At the r²SCAN level, GdCmV2O8 (I-4m2) shows an absolute local spin moment on Gd including SOC of 6.85 Bohr magnetons, an abs(ms) on Cm (SOC) of 6.24 Bohr magnetons and a spin contribution to the total magnetic moment with SOC of 0.14 μB per formula unit.